First-principles data

ZrTa2Nb3 [P4/mmm, No. 123] / HSE06 hybrid DFT / density of states within about 0.2 eV of the Fermi level: 1.188 states/eV per atom
BaAgGa3 [I-4m2] / TM / density of states within about 0.2 eV of the Fermi level: 0.441 states/eV per atom
Mo5Sn [Cmmm, No. 65], constrained to the Ta5Sn lattice / GGA-PBEsol / density of states within about 0.2 eV of the Fermi level: 1.074 states/eV per atom / Drude plasma energy (mean over directions): 3.971 eV / resistivity times mean free path, ρλ (mean over directions): 10.44 10⁻¹⁶ Ω m²
Ni2Cu4Al [R3m] / DFT-LDA / density of states within about 0.2 eV of the Fermi level: 0.634 states/eV per atom / largest spin moment on one atom: 0.197 μB